DFT results

## SnGa2Pt8 (space group C2/m, No. 12)
r²SCAN results
unit-cell volume: 345.8 Å³
number of atoms in the cell: 22

## InCd2N (space group R-3m, No. 166)
OFR2 results
unit-cell volume (hexagonal axes): 222.0 Å³
number of atoms in the cell: 12

## AuKTe2 (space group C2/m, No. 12)
HSEsol results
unit-cell volume (Z = 2): 291.9 Å³
volume per atom: 36.49 Å³

## NiMo4W (space group P3m1, No. 156)
GGA-PBEsol results
unit-cell volume: 89.40 Å³
number of atoms in the cell: 6
volume per atom: 14.90 Å³

## Sn3InAs (space group Imm2, No. 44)
r2SCAN+rVV10 results
unit-cell volume: 644.2 Å³
number of atoms in the cell: 20

## SmLuTe2 (space group R-3m, No. 166)
PET-OMat-S (machine-learned potential) results
unit-cell volume (hexagonal axes): 350.9 Å³
number of atoms in the cell: 12

## CaIrZnIn (space group Cmc21)
r²SCAN results
unit-cell volume: 329.8 Å³
number of atoms in the cell: 16
volume per atom: 20.61 Å³

## Al3Sc (space group R-3m, No. 166)
PET-OMAD-S (machine-learned potential) results
unit-cell volume (hexagonal axes, 12 atoms): 202.3 Å³

## LiNa5B2P4 (space group P-1, No. 2)
r2SCAN+rVV10 results
unit-cell volume (24 atoms): 514.3 Å³

## Rh2Ta (space group Cmmm, No. 65)
GGA-PBEsol results
unit-cell volume (12 atoms): 177.3 Å³

## PdRh4Ta5 (space group P4/mmm, No. 123)
GGA-PBEsol results
unit-cell volume (Z = 1): 154.6 Å³

## Ta2O2N (space group P-6m2, No. 187)
r²SCAN results
unit-cell volume: 63.90 Å³
number of atoms in the cell: 5